Computed values

Q: What does WC give for Fe₄N (Pm-3m)?
A: The net moment per formula unit is 7.39 μB.

Q: What does r²SCAN give for ZnSc₂Se₄ (Pnma)?
A: The net moment per formula unit is 0.00 μB.

Q: What does r²SCAN give for TlSe-type TlInS₂?
A: The net moment per formula unit is 0.00 μB.

Q: What does r2SCAN+rVV10 give for BaCu₆Si₂ (P4/mmm)?
A: The net moment per formula unit is 0.00 μB.

Q: What does r2SCAN+rVV10 give for CsRbGdLuO₄ (Pmma)?
A: The net moment per formula unit is 0.00 μB.

Task: estimate the r²SCAN result for MgZrF6 (Fm-3m).
Answer: net moment per formula unit 0.00 μB

Q: What does r2SCAN+U give for Sr2CoPtO6 (P21/c)?
A: The net moment per formula unit is 5.0 μB.

Q: What does PBE+U give for RuFeCd₂O₆ (Cmcm) (remark: another spin order may be lower)?
A: The net moment per formula unit is 4.75 μB.

Q: What does GGA-PBEsol give for LiIrSn₂ (Fm-3m)?
A: The net moment per formula unit is 0.00 μB.

Task: estimate the r2SCAN+U result for NiGaAtO₆ (P-31c).
Answer: net moment per formula unit 0.00 μB

Q: What does r²SCAN give for Pd2GaTe (P21/c)?
A: The net moment per formula unit is 0.00 μB.

Task: estimate the GGA-PBE result for BaZrF6 (Fm-3m).
Answer: net moment per formula unit 0.00 μB

Task: estimate the r²SCAN result for GdPdAl (P-62m).
Answer: net moment per formula unit 7.39 μB

Task: estimate the r²SCAN result for Pb₂FeTaO₆ (Fm-3m).
Answer: net moment per formula unit 0.00 μB

Task: estimate the LDA result for CoPtNiAl₃ (Amm2).
Answer: net moment per formula unit 0.13 μB

Q: What does r2SCAN+rVV10 give for MgZr6O12 (R-3)?
A: The net moment per formula unit is 1.92 μB.